Calculated properties

Y4CN (Imma) was studied in r2SCAN, where its CIELAB lightness equals 69, its a* coordinate in CIELAB color space equals -5, its yellowness (b*) equals 22 and its C* equals 22.

Within r2SCAN+rVV10, BOS (Pm) is found to have a second-order elastic constant C44 of 10.8 GPa, a second-order elastic constant C55 of 13.9 GPa, a second-order elastic constant C66 of 12.9 GPa, a second-order elastic constant C15 of 1.3 GPa, a second-order elastic constant C25 of -0.7 GPa and a second-order elastic constant C35 of 6.1 GPa.

Within r2SCAN, the yttrium palladium gold germanide Y2PdAu3Ge4 (P-4m2) is found to have a 4d-projected local density of states at the Fermi level per eV per yttrium atom of 0.52, a 4d-projected local density of states at the Fermi level per eV per palladium atom of 0.29, a 5d-projected local density of states at the Fermi level per eV per gold atom of 0.10, a 4s-projected local density of states at the Fermi level per eV per germanium atom of 0.056 and a 4p-projected local density of states at the Fermi level per eV per germanium atom of 0.34.

Within r2SCAN, the (110) surface of tantalum titanium vanadium carbide Ta3TiVC5 (I4mm) (6.6 Å thin film) is found to have a D(E) averaged from about 0.2 eV below to about 0.2 eV above EF of 0.361 states/eV per atom.

Within r2SCAN, with independent particles, the Gd-Rh-Ir compound Gd2RhIr (Fm-3m) is found to have a 193 nm k value of the film of 2.34, a n_film(193 nm) of 1.72 and an absorber thickness for OD = 3 at λ = 193 nm of 46 nm.

Within r2SCAN, Sr3Cu4Sb4 (Immm) is found to have a CIELAB lightness of 74, an a* coordinate in CIELAB color space of 0.00, a yellowness (b*) of -3 and a C* of 3.

the cesium iridium hydride Cs3Ir2H9 (P63/mmc) was studied in HSE06, where its calculated band gap equals 3.51 eV.

Within r2SCAN, the (0001) surface of platinum germanide Pt2Ge (P63/mmc) is found to have a surface energy of 1.19 J m⁻².